First-principles data

* ordered Ga0.5Al0.5As (Cm, no. 8): DFT-r2SCAN cell volume V (24 atoms) 548.1 Å³
* Hf5W3O19 (C2, no. 5): DFT-r2SCAN volume of the conventional unit cell (Z = 4) 1298 Å³
* Sc2Rh3Sn (P-3m1, no. 164): DFT-r2SCAN unit-cell volume (Z = 1) 98.58 Å³, volume per atom 16.43 Å³
* Co2HfSi2 (Fmmm, no. 69): r²SCAN-L unit-cell volume (20 atoms) 262.5 Å³
* CrTaF6 (P4/mmm, no. 123): DFT-PBEsol volume of the conventional unit cell (8 atoms) 127.3 Å³
* ScBe2C2 (P-3m1, no. 164): DFT-PBE unit cell volume (Z = 1) 45.65 Å³, volume per atom 9.130 Å³
* Pt2NiCuAl6 (P3m1, no. 156): optPBE-vdW unit cell volume 155.5 Å³, number of atoms in the cell 10
* Ti2Co (Fd-3m, no. 227): DFT-PBEsol conventional cell volume (96 atoms) 1358 Å³
* GaAlSb2 (R3m): DFT-PBE unit cell volume (hexagonal axes, 12 atoms) 361.9 Å³, volume per atom 30.16 Å³
* Rb2PdCuCl6 (Fm-3m): DFT-HSE06 unit-cell volume 955.1 Å³, number of atoms in the cell 40, volume per atom 23.88 Å³
* rock-salt SnS: r²SCANh (remark: doubtful: the cell's symmetry or starting geometry may have kept it from a lower structure) unit cell volume (8 atoms) 194.6 Å³
* TaCuAl2 (I4/mmm): DFT-PBE volume of the unit cell (8 atoms) 125.1 Å³
* C4H3F2N (Pbca, no. 61): PET-OMat-S+D3(BJ) (machine-learned potential) volume of the conventional unit cell (80 atoms) 885.0 Å³
* Bi2O2(SO3) (P1, no. 1): r²SCAN+rVV10 cell volume V 112.5 Å³, number of atoms in the cell 8
* CB4Cl6O (R3m, no. 160): r²SCAN+D3(BJ)-ATM volume of the conventional unit cell (hexagonal axes, Z = 3) 774.4 Å³
* Ba4Zn6TlGaSn8 (I-42m, no. 121): r²SCAN+SOC conventional cell volume (Z = 2) 1062 Å³, volume per atom 26.54 Å³